Computed values

- elemental silicon in C2/m: HSE06 theoretical band gap 1.2 eV [experiment: Si (Fd-3m): band gap = 1.14 eV (undoped)]
- In₂SeS₂ in P-3m1, sulfur vacancy (V_S), in the growth limit that most favours this defect: r2SCAN+rVV10 with HSE06 band edges (remark: further charges may be stable; By its imaginary polar vibration the perfect crystal would distort at 0 K, and these numbers are for the undistorted form) formation energy with Fermi level in mid gap -0.97 eV
- K2NaGeOF5 in I4mm: HSEsol theoretical band gap 5.3 eV
- ZrZn in Pm-3m: r²SCAN elastic constant (C11) 155 GPa, elastic constant (C12) 94.9 GPa, elastic constant (C44) 77.7 GPa
- BaBOF₃ in P2₁/c: r²SCAN net magnetic moment 0.0 μB per atom
- C₁₄H₁₁ErN₂O₁₁ in P-1: r2SCAN+rVV10 electrons per atom (filled shells, C 2p) 2.5, band centre from the valence band top (filled shells, C 2p) -5.04 eV, electrons per atom (filled shells, O 2p) 4.8, band centre from the valence band top (filled shells, O 2p) -3.07 eV
- NbVFe in Pmmn, superlattice, 2/2 stacking: PBEsol+DMFT largest lasting moment of a d shell in the paramagnet 0.239 μB, largest instantaneous moment of a d shell 1.858 μB, mass enhancement of the quasiparticles 1.309
- Nb₅V₂Mo₅ in C2/m: r²SCAN absorption of a small sphere in water (400 to 700 nm) 11 μm²/μm³, absorption of a small sphere in water (700 to 1350 nm) 3.7 μm²/μm³
- LaScNi₂As₂ in P-3m1: r²SCAN field gradient Vzz (As) -1.14 ×10²¹ V/m², field gradient's asymmetry (As) 0.00, quadrupole coupling size (As) 8.59 MHz, highest NQR line (As) 4.30 MHz
- Pt2MnGe in Cmcm: r²SCAN field gradient Vzz (Mn) 2.99 ×10²¹ V/m², field gradient's asymmetry (Mn) 0.44, quadrupole coupling size (Mn) 23.9 MHz, highest NQR line (Mn) 6.92 MHz, field gradient Vzz (Ge) -8.10 ×10²¹ V/m², field gradient's asymmetry (Ge) 0.47
- LaZrSb in I4/mmm: r2SCAN+rVV10 resistivity times mean free path along worst axis 107 ×10⁻¹⁶ Ω m²
- KTi3F9 in C2: HSE06 sizes of the largest moments within atomic spheres (Ti) 0.99 μB